Simulation summary

Co1 Mg5 O6 (C2/m) | PBE+U | conventional cell volume (Z = 2): 232.6 Å³
Ga2 S1 Se1 Te1 (Cm) | GGA-PBEsol | cell volume V: 257.8 Å³ | number of atoms in the cell: 10
C1 Dy1 N2 O2 Y1 (P3m1) | r2SCAN meta-GGA | unit cell volume: 97.16 Å³ | number of formula units Z: 1
Mo1 Pd1 (Pmma) | EAM (force field) | cell volume V: 65.58 Å³ | number of formula units Z: 2
Cs5 O5 Sb1 (Pna2_1) | r2SCAN meta-GGA | cell volume: 1199 Å³ | number of formula units Z: 4
Ba2Pd12In5 (R-3m) | r2SCAN meta-GGA | volume of the conventional unit cell (hexagonal axes): 1107 Å³ | number of atoms in the cell: 57
Ag1 Rb1 S4 Sb2 (C2) | MACE-MPA-0 (machine-learned potential) | volume of the conventional unit cell (Z = 2): 528.6 Å³ | volume per atom: 33.04 Å³
Au8 In1 Pd2 Sn1 (P-1) | GGA-PBEsol | volume of the conventional unit cell: 206.5 Å³ | number of formula units Z: 1 | volume per atom: 17.21 Å³
C12H14Cl2P2O8 (P-1) | r²SCAN+D3(BJ) | cell volume V (38 atoms): 402.4 Å³
Ba1 O2 Zn1 (Cmcm) | GGA-PBEsol | unit cell volume: 242.9 Å³ | number of formula units Z: 4
Cu2 S2 Tl1 (I4/mmm) | GGA-PBEsol | volume of the unit cell (Z = 2): 183.1 Å³
Ti2TaC (Cmmm) | r2SCAN meta-GGA | cell volume V: 114.9 Å³ | number of formula units Z: 2
Al1 Ir1 Ni1 Ta1 (R3m) | MACE-MPA-0 (machine-learned potential) (remark: doubtful) | cell volume V (hexagonal axes, 12 atoms): 173.8 Å³ | volume per atom: 14.48 Å³
As2 Mg1 Na1 Rb1 Zn1 (Pmm2) | GGA-PBEsol | cell volume (6 atoms): 150.7 Å³
Mo1 Nb1 Ta2 W6 (Amm2) | PET-MAD-S 1.6 (machine-learned potential) | unit cell volume (20 atoms): 329.4 Å³
Ga2 O5 Si1 (P2_1/m) | r2SCAN meta-GGA | unit cell volume: 337.0 Å³ | number of atoms in the cell: 32